We ran CHGNet 0.3.0 (machine-learned potential) on rhombohedral ScAlN2 (R3m, rhombohedral) and found that its unit-cell volume (hexagonal axes) is 151.0 Å³, its number of formula units Z is 3 and its volume per atom is 12.58 Å³.

We ran DFT (PBEsol) on fcc aluminum and found that its unit-cell volume is 65.13 Å³ and its number of atoms in the cell is 4.

When 1T-hafnium ditelluride is calculated with r2SCAN+D3(BJ), the unit-cell volume is 92.44 Å³ and the number of atoms in the cell is 3.

We ran r2SCAN meta-GGA on tetragonal V15OsB16 (P-4m2, tetragonal) and found that its unit-cell volume is 576.0 Å³ and its number of formula units Z is 2.

When BaSrMgTeO6 (F-43m) is calculated with r2SCAN meta-GGA, the unit-cell volume is 518.8 Å³, the number of atoms in the cell is 40 and the volume per atom is 12.97 Å³.

When cubic carbon (Fd-3m, cubic) is calculated with DFT (PBE), the unit-cell volume is 45.63 Å³, the number of atoms in the cell is 8 and the volume per atom is 5.704 Å³.

When tetragonal MgBeSi2As4 (I-4, tetragonal) is calculated with r2SCAN meta-GGA, the unit-cell volume is 338.4 Å³ and the number of formula units Z is 2.

We ran HSE06 hybrid DFT on Ba7AgCu8Si16O48 (P1) and found that its unit-cell volume is 1114 Å³ and its number of atoms in the cell is 80.

When orthorhombic Sn2BiTaO6 (Pmm2, orthorhombic) is calculated with rev-vdW-DF2, the unit-cell volume (10 atoms) is 165.7 Å³ and the volume per atom is 16.57 Å³.

We ran vdW-DF2 on thallium indium disulfide-II and found that its unit-cell volume (hexagonal axes) is 333.0 Å³, its number of formula units Z is 3 and its volume per atom is 27.75 Å³.

When RbZnSb (P63/mmc) is calculated with DFT (PBE), the unit-cell volume is 208.8 Å³ and the number of atoms in the cell is 6.

We ran r2SCAN meta-GGA on trigonal CaAs2O6 (P-31m, trigonal) and found that its unit-cell volume (Z = 1) is 103.4 Å³.

We ran r2SCAN meta-GGA on hexagonal TbTc2 (P63/mmc, hexagonal) and found that its unit-cell volume (12 atoms) is 220.0 Å³.

We ran r2SCAN+rVV10 on tetragonal Pb4Se3Te (P4mm, tetragonal) and found that its unit-cell volume is 242.4 Å³, its number of formula units Z is 1 and its volume per atom is 30.30 Å³.

When Sc2InYN4 (P2/m) is calculated with rVV10, the unit-cell volume (Z = 1) is 103.3 Å³.

When orthorhombic Mg2WO5 (Cmcm, orthorhombic) is calculated with DFT (PBEsol), the unit-cell volume is 385.6 Å³ and the number of formula units Z is 4.

When rhombohedral Sc2Fe3Ru (R-3m, rhombohedral) is calculated with r2SCAN meta-GGA, the unit-cell volume (hexagonal axes) is 272.5 Å³ and the number of formula units Z is 3.

We ran HSE06 hybrid DFT on monoclinic ordered Al0.25In0.5Ga0.25P0.75Sb0.25 (Pm, monoclinic) and found that its unit-cell volume is 200.5 Å³ and its number of atoms in the cell is 8.

We ran r2SCAN+rVV10 on rhombohedral Nb3P4 (R-3m, rhombohedral) and found that its unit-cell volume (hexagonal axes, Z = 3) is 348.0 Å³.

We ran r2SCAN meta-GGA on CdTi5Nb6O26 (P2/m) and found that its unit-cell volume (76 atoms) is 1006 Å³.

We ran r2SCAN meta-GGA on orthorhombic Tl2TiCl5 (Cmmm, orthorhombic) and found that its unit-cell volume is 956.2 Å³ and its number of atoms in the cell is 32.

We ran SevenNet-0 (machine-learned potential) on tetragonal LiTiZr2O6 (I4/m, tetragonal) and found that its unit-cell volume is 210.0 Å³ and its number of formula units Z is 2.

When ε-hafnium dihydride (I4/mmm, tetragonal) is calculated with DFT-LDA, the unit-cell volume is 49.82 Å³ and the number of atoms in the cell is 6.

We ran DFT-LDA on rocksalt hafnium nitride and found that its unit-cell volume (8 atoms) is 89.04 Å³.